First-principles data

Task: estimate the r2SCAN+D3(BJ) result for CuGaW2O8 [P2].
Answer: conventional cell volume (Z = 1) 127.1 Å³ and volume per atom 10.59 Å³

Q: What does PBEsol give for LiIn2Ag [No. 123]?
A: The conventional cell volume (4 atoms) is 77.50 Å³.